According to r²SCAN, Ga₂Pd₉Mg in P4/mmm, tetragonal has a resistivity–mean free path product along the worst axis of 11.8 ×10⁻¹⁶ Ω m².
According to r²SCAN, a neutral ruthenium-site vacancy (v_Ru) in RuV₃Zr₂ in P6₃/mmc, hexagonal (Ru-rich) has a ΔEf of 4.44 eV.
According to r²SCAN, In₂Mg₂BaN₄ in C2/m, monoclinic has a density of 5.69 g cm⁻³, an energy above the convex hull of competing phases of 24 meV/atom and an E_coh per atom of 3.85 eV atom⁻¹.
At the r²SCAN level, PaSc2Os3 in P-3m1 shows an electronic density of states at the Fermi level N(EF) of 0.29 per eV per atom.
At the r²SCAN level, Mo₄Nb₅Ti₂ in C2/m, monoclinic shows a CIE L* of 82, a CIELAB red-green coordinate a* of 0.00, a b* of 3 and a chroma in the CIE L*a*b* colour space of 3.
At the HSE06 level, Ga₃Nb₄ in P6/mmm, hexagonal shows an E_form of -0.34 eV atom⁻¹.
At the HSE06 + spin-orbit coupling level, hole carriers in zinc phosphorus trisulfide in C2/m, monoclinic shows a S (900 K, doping 1e+18 cm⁻³) of 707 uV/K, a S (900 K, doping 1e+19 cm⁻³) of 509 uV/K, a S (900 K, doping 1e+20 cm⁻³) of 312 uV/K and a S (900 K, doping 1e+21 cm⁻³) of 131 uV/K.
At the r²SCAN level, Co₃Fe₂Mn in P4/mmm, tetragonal shows a mean vibrational wavenumber of the Mn sublattice of 237 cm^-1, a mean vibrational wavenumber of the Fe sublattice of 241 cm^-1 and a mean vibrational wavenumber of the Co sublattice of 232 cm^-1.
According to r²SCAN, Ga₂In₅P₇ in I-4m2, tetragonal (on the lattice of In5Ga2As7) has a theoretical minimum vertical band gap of 0.547 eV.
At the PBEsol level, MgAu3Al5 in Imm2 shows a density of 7.47 g cm⁻³, an energy above the convex hull of competing phases of 26 meV/atom and a DOS at EF of 0.33 per eV per atom.
According to r²SCAN, Al₃CrZr₃Ge₂ in P-62m, hexagonal has a resistivity–mean free path product along the worst axis of 31.1 ×10⁻¹⁶ Ω m².
At the PBEsol level, cubic antiperovskite Sr3GeO in Pm-3m (on the lattice of Sr3SnO) (remark: doubtful) shows a lowest Γ-point phonon frequency excluding acoustic modes (imaginary reported as negative) of 53.30 cm^-1.
At the r²SCAN level, Ca₂N₂Se in P-1, triclinic shows an electron effective mass at 10° from the normal to the bc plane of 0.56 m₀, an electron effective mass along a direction 9° from [001] of 1.2 m₀ and an electron effective mass at 9° from the b axis of 1.9 m₀.
According to r²SCAN, HfNi2Ir in P4/mmm has an EFG asymmetry parameter η at the Hf site of 0.00, a principal component of the electric field gradient at the nickel site of 1.54 ×10²¹ V/m² and an EFG asymmetry parameter η at the Ni site of 0.42.
According to HSE06, Sᵢ diffusion in LAO in R-3c, rhombohedral (rhombohedral, q = +2) has an Em along [1 2 -1] of 1.82 eV.
At the r²SCAN level, ZrV2Mo in Immm shows a CIE L* of 79, a CIELAB red-green coordinate a* of 3, a b* of 0.00 and a chroma in the CIE L*a*b* colour space of 3.
At the r2SCAN+rVV10 level, LaAl3Te6 in P-62m shows an E_form of -0.68 eV atom⁻¹.
According to HSE06+D3, xenon in Im-3m, cubic has a theoretical energy band gap of 7.38 eV. In experiments on Xe (solid), the band gap is 9.3 eV (direct).
At the r2SCAN+rVV10 level, NaTlCa2Cl8 in P2/m shows an electron effective mass m* of 1.40 m₀.
According to r²SCAN, the 155Gd Mössbauer spectrum of GdCrSeO6 in P-31c has a gadolinium isomer shift δIS (rel. to source in SmPd₃ matrix) of 0.55 mm/s, a Gd quadrupole coupling constant of -5.36 mm/s, a principal component of the electric field gradient at the gadolinium site of -12.2 ×10²¹ V/m² and an EFG asymmetry parameter η at the Gd site of 0.00.
According to r²SCAN, Co₄GdB in P6/mmm, hexagonal has a width of the energy range where the principal components of Re ε differ in sign of 0.00 eV and a ⟨ε2^inter⟩ (800–2500 nm) of 44.
According to r²SCAN, Zn4TeSe2S in I-42m (at 600 K) has a cubic anharmonic force as a percentage of the harmonic force at classical thermal displacements of 30, a Γ_4ph as a percentage of Γ_total for heat-carrying phonons of 24 and a percent of lattice heat conduction due to interband phonon tunneling of 3.
According to r²SCAN, Al₂Ni₅U in I4/mmm, tetragonal (remark: doubtful) has an atomic volume of 13.0 Å3/atom.
At the r²SCAN level, PdCuO₂ in Pmna, orthorhombic (at 300 K) shows a median mean free path of heat-carrying phonons of 170 nm, a median group velocity of heat-carrying phonons of 3.1 km/s and a median lifetime of the phonons responsible for heat conduction of 52 ps.
According to r²SCAN, InAu₄AgMg₂ in R-3m, rhombohedral has an optical absorption per unit volume of a small spherical particle in water between 400 and 700 nm of 10 μm²/μm³ and an optical absorption per unit volume of a small spherical particle in water between 700 and 1350 nm of 2.7 μm²/μm³.
At the rVV10 level, Hf₃Te₂ in I4/mmm, tetragonal (+1.5% uniaxial strain along [100]) shows a lowest Γ-point phonon frequency excluding acoustic modes (imaginary reported as negative) of 57.11 cm^-1.
At the r2SCAN+rVV10 level, a small electron polaron in Nb₆LiCl₁₉ in Pmma, orthorhombic shows a polaron binding energy of 0.17 eV, an energy level below the conduction band minimum of 0.42 eV and a lattice distortion energy of 0.25 eV.
At the r2SCAN+rVV10 level, Sn₂ZnBaF₈ in P-1, triclinic shows an E_form of -2.89 eV atom⁻¹.
According to r²SCAN, Mo₄Ta₂C₃N₃ in Pmm2, orthorhombic has an E_form of -0.64 eV atom⁻¹.
According to HSE06, Pt₃SnGe₂ in P6/mmm, hexagonal (on the lattice of SnCo3Ge2) has a mean density of states in a window of roughly ±0.2 eV centred on EF of 0.295 states/eV per atom.
At the r²SCAN level, the 121Sb Mössbauer resonance in KSb₂PO₁₂S₂ in P-1, triclinic shows a mean isomer shift δ with respect to InSb of -7.74 mm/s.
At the r²SCAN level, AlPd₃Y₃ in Cmcm, orthorhombic shows an E_form of -0.88 eV atom⁻¹.